Simulation summary

formula & space group & case & theory & remark & result \\
\hline
RuB & P-6m2, hexagonal & - & phonons alone in PBEsol, at 300 K & - & electron mean free path at room temperature 17.6 nm \\
MoTe$_2$ & - & 2D form & GGA-PBEsol & without LO-TO splitting & highest optical phonon frequency at Γ 295 cm^-1 \\
Co2 Ge2 Tb1 & I4/mmm & - & r2SCAN meta-GGA & - & crystallographic density D$_x$ 8.86 g/cm³; ΔE vs. competing phases -64 meV/atom; electronic DOS g(E$_F$) 0.50 per eV per atom \\
CuMgGeO4 & Imma & - & r2SCAN meta-GGA & - & crystallographic density D$_x$ 5.23 g/cm³; ΔE vs. competing phases 44 meV/atom; energy of cohesion 4.83 eV atom⁻¹ \\
NH$_3$OF$_4$ & P1, triclinic & - & r²SCAN+rVV10 & - & atomic volume 10 Å3/atom \\
IrRhO$_4$ & P2$_1$/c, monoclinic & - & r2SCAN meta-GGA & - & atomic volume 10 Å3/atom \\
RbSnBrF2 & P21/m & - & HSE06 hybrid DFT & - & calculated smallest direct band-gap energy E$_g$,dir 3.93 eV \\
Cu$_4$Na$_3$Se$_4$ & P2/m, monoclinic & - & r²SCAN+rVV10, from the Fermi surface & - & ⟨ω$_p$⟩ 2.27 eV \\